Computed values

[DFT (r2SCAN)] zinc-blende GaP (space group F-43m), O on P's site next to O on P's site: lowest energy found at a separation of 5.45 Å relative to the nearest-neighbor pair (charge state +2) = 0.29 eV